Computed values

Task: estimate the r2SCAN+rVV10 result for AlCrO4F in P4122.
Answer: magnetic moment 0.00 μB per formula unit

Task: estimate the mBEEF result for hexagonal CeZnIn in P6<sub>3</sub>/mmc (remark: other calculations of this phase find no net moment).
Answer: magnetic moment 1.62 μB per formula unit

Task: estimate the r2SCAN meta-GGA result for monoclinic barium pyrosulfate in C2.
Answer: magnetic moment 0.00 μB per formula unit

Q: What does r2SCAN meta-GGA give for hexagonal Ti<sub>6</sub>PdSn<sub>2</sub> in P-62m?
A: The magnetic moment is 0.00 μB per formula unit.

Task: estimate the r2SCAN meta-GGA result for tetragonal indium(III) sulfide.
Answer: magnetic moment 0.00 μB per formula unit

Q: What does HSE06 hybrid DFT give for MnCoGe in I4mm (remark: doubtful: it relaxed to a cell whose proportions differ from the given one's by over 8%; another spin order may be lower)?
A: The magnetic moment is 6.00 μB per formula unit.

Task: estimate the DFT (PBE) result for tetragonal Ta<sub>4</sub>Os<sub>4</sub>Rh in P4/mmm.
Answer: magnetic moment 0.00 μB per formula unit

Q: What does r2SCANh give for triclinic Li<sub>4</sub>Mg<sub>2</sub>GeSi<sub>3</sub>Te<sub>4</sub>Se<sub>8</sub> in P1?
A: The magnetic moment is 0.00 μB per formula unit.